At the r2SCAN level, monoclinic Sr2ZnNbO6 (C2/m, #12) shows a ΔEf of -2.66 eV atom⁻¹.
According to AM05, ScAlN2 (Pmc21) (remark: doubtful: it includes the strain energy of another functional's geometry) has a ΔEf of -1.66 eV atom⁻¹.